DFT results

When Na2WF6 in P42/mnm is calculated with r2SCAN+U, the magnetic Curie temperature is 0.86 K, the TMF is 1.3 K, the Curie-Weiss temperature θCW is 1.3 K, the magnon bandwidth W is 0.64 meV, the spin-wave stiffness is 1.3 meV Å² and the A_exch is 0.01 pJ/m. We ran r²SCAN on a neutral Mn-on-Pd antisite (site 3 of 5) in MnPd14Ga in P4/mmm (32-atom cell) and found that its average DOS within approximately ±0.4 eV of the Fermi level is 0.992 states/eV per atom, its spin polarization near EF is -7.31 %, its total spin moment per cell is 17.17 μ_B and its maximum local spin moment is 4.298 μ_B.